DFT results

[r2SCAN+rVV10] Rb4AgAuSb2 [No. 12]: atomic volume = 36.5 Å^3/atom
[HSE06] C5H22B11NSn [P-1]: calculated minimum direct energy gap = 4.55 eV, calculated Eg (with SOC) = 4.49 eV, calculated smallest direct gap including spin–orbit coupling (SOC) = 4.51 eV
[HSE06] RbCo2MnBr8 [No. 148]: calculated spin-resolved band gap (one channel) = 4.54 eV
[r2SCAN] Zr4CoPd4Pb4 [P-42m] (remark: the magnetic order is undecided): maximum local moment m_max = 1.29 μ_B, magnetization = 0.05 T, absolute spin polarisation at the Fermi level = 36 %, FM stabilisation energy against the most favourable competing order = 0.0 meV per magnetic atom
[r2SCAN] Ca2RhNbO6 [No. 14]: valence-band separation Ev1 − Ev2 = 0.00 eV
[strained cells' levels (r2SCAN, without spin-orbit coupling)] rhombohedral Bi2Te3 [R-3m], temperature: 300, bands: hse06, carriers: holes, doping: 19: valence-band deformation potential = 4.0 eV
[r2SCAN] Fe4Ru8Ga3Ge [No. 166]: worst-axis resistivity scaling figure of merit ρ0 × λ = 33.9 ×10⁻¹⁶ Ω m²
[r2SCAN] SrLaVO4 [No. 9]: maximum local moment m_max = 1.35 μ_B, magnetization = 0.00 T, FM stabilisation energy against the most favourable competing order = -56 meV per magnetic atom
[r2SCAN] Y2InAlC [P4/mmm]: absorption cross section per unit volume of a small sphere in water from 400 to 700 nm = 16 μm²/μm³, absorption cross section per unit volume of a small sphere in water from 700 to 1350 nm = 3.9 μm²/μm³
[rVV10] tetradecafluoropentacene [No. 12], 8 GPa: lowest optical phonon frequency at Γ (imaginary shown as negative) = 29.10 cm⁻¹
[r2SCAN] Sc2AgAu2 [No. 127]: density of states at the Fermi level with spin-orbit coupling = 0.57 per eV per atom
[optB88-vdW] W3MoSe3Te5 [P3m1], Bi substituting for W (next to 6 Se), 1 in 9 (remark: doubtful: it includes the strain energy of another functional's geometry): ΔE_sub = 2.24 eV
[r2SCAN] AgPdTi2F11 [No. 12]: shortest Ti–F distance = 1.80 angstrom, shortest Pd–F distance = 2.16 angstrom, shortest Ag–F distance = 2.30 angstrom
[r2SCAN] HfMoSn [No. 107]: heat of formation = -0.18 eV per atom
[r2SCAN] LaPd2In [No. 194]: shear modulus = 30.8 GPa, elastic modulus = 82.8 GPa, Poisson ratio = 0.34, crystallographic density Dx = 8.76 g/cm3, bulk modulus −V(∂P/∂V) = 86.6 GPa, universal elastic anisotropy (AU) = 0.09
[r2SCAN] La3Rh4Bi2Sb2 [P-3m1]: absorption cross section per unit volume of a small sphere in water from 400 to 700 nm = 16 μm²/μm³, absorption cross section per unit volume of a small sphere in water from 700 to 1350 nm = 5.5 μm²/μm³